Computed values

With DFT (r2SCAN), we obtain for MgZrO3 [P21/c] a cell volume of 233.0 Å³ and a number of atoms in the cell of 20.
With PBE+D3(BJ), we obtain for monoclinic Nb3TaO8 [P2/m, #10] a cell volume of 145.7 Å³, a number of formula units Z of 1 and a volume per atom of 12.15 Å³.
With DFT (r2SCAN), we obtain for Ta6O [P-1] a cell volume (7 atoms) of 114.2 Å³ and a volume per atom of 16.31 Å³.
With DFT (r2SCAN), we obtain for Y5Mg4Pd [P4/mmm] a cell volume (Z = 1) of 262.5 Å³.
Calculations on monoclinic ZnCu8Sr7O16 [Cm, #8] with hybrid DFT (HSE06) yield a cell volume (64 atoms) of 837.1 Å³ and a volume per atom of 13.08 Å³.
With r²SCANh, we obtain for Ca16AuTi15O48 [P1] a cell volume of 904.8 Å³, a number of atoms in the cell of 80 and a volume per atom of 11.31 Å³.
Calculations on orthorhombic SnMnBaSb [Cmcm, #63] with MACE-MPA-0 (machine-learned potential) yield a cell volume (Z = 4) of 466.1 Å³ and a volume per atom of 29.13 Å³.
Calculations on D022 Ga3Ta with vdW-DF yield a cell volume of 135.6 Å³ and a number of atoms in the cell of 8.
Calculations on ThMnAl2 [Cmcm] with DFT (r2SCAN) yield a cell volume (16 atoms) of 341.0 Å³.
Calculations on FePtPd6 [P4/mmm] with MACE-MPA-0 (machine-learned potential) yield a cell volume (8 atoms) of 120.5 Å³.
With DFT (r2SCAN), we obtain for tetragonal Pd4RuTi5 [P4/mmm, #123] a cell volume of 154.6 Å³ and a number of formula units Z of 1.
Calculations on orthorhombic In3Hf5 [Cmmm, #65] with DFT-PBEsol yield a cell volume (16 atoms) of 336.4 Å³.
Calculations on Dion–Jacobson Nb2LaRbO7 [P4/mmm, #123] with DFT (r2SCAN) yield a cell volume of 168.5 Å³ and a number of atoms in the cell of 11.
With PET-OMAD-S (machine-learned potential), we obtain for In2B2N3As [R3m] a cell volume (hexagonal axes) of 305.4 Å³, a number of formula units Z of 3 and a volume per atom of 12.72 Å³.
Calculations on tetragonal CuSr2O2Br2 [I4/mmm, #139] with DFT-PBE yield a cell volume (Z = 2) of 312.9 Å³.
With DFT-PBEsol, we obtain for orthorhombic TlMoHf2 [Cmmm, #65] a cell volume (Z = 2) of 157.8 Å³ and a volume per atom of 19.72 Å³.